We ran r²SCAN+rVV10 on a CaY4Bi5(011) slab (space group Immm, No. 71) (terminated by half a plane of Ca over Bi) and found that its work function is 4.00 eV.